Ta4Fe4Si7 (space group I4/mmm)
functional: r2SCAN meta-GGA
modulus of the Fe atomic spin moment with SO coupling: 1.57 Bohr magnetons

MgNiP (space group I4/mmm)
functional: GGA-PBEsol
lowest ω_opt(Γ) (< 0 if imaginary): 157.7 cm-1
phonon-limited basal-plane resistivity at 300 K: 8.716 μΩ-cm
phonon resistivity ρph parallel to c at T = 300 K: 24.87 μΩ-cm
electron-phonon coupling constant λ: 0.168
mean free path of electrons at 300 K: 17.00 nm